Simulation summary

Within r2SCAN+rVV10 with HSE06 band edges, P63/mmc Hf(0001) on P4/nmm BaHfN2(001) (remark: this method failed a lab check: a barrier's change between two metals on one substrate) is found to have an n-SBH of 0.207 eV and a p-SBH of 1.93 eV.